At the r²SCAN level, ZnAu2Y2 in P4/mbm shows a colour parameter L* of 77, a CIELAB a* (+ red, − green) of 7, a CIELAB b* of 10 and a CIE 1976 a,b chroma of 13. At the r²SCAN level, CuPdMg2Ge2 in Ibam shows a colour parameter L* of 76, a CIELAB a* (+ red, − green) of 9, a CIELAB b* of 26 and a CIE 1976 a,b chroma of 28.